We ran PBEsol+DMFT on Hf8Co4Sn3Sb [Cm] and found that its electronic specific heat coefficient is 35.81 mJ/(mol K²).
We ran PBEsol+DMFT on In3Cu2Co2Sb3 [P3m1] and found that its electronic specific heat coefficient is 15.33 mJ/(mol K²).
When LaRhNiSi2 (100) [I-4m2] (4.1 Å thick layer) is calculated with PBEsol+DMFT, the electronic specific heat coefficient is 9.810 mJ/(mol K²).
When TiNi2Al (Fm-3m) is measured, the Sommerfeld coefficient is 13.368 mJ/(mol K²) (Heusler). When TiNi2Al [Fm-3m] is calculated with PBEsol+DMFT, the electronic specific heat coefficient is 9.900 mJ/(mol K²).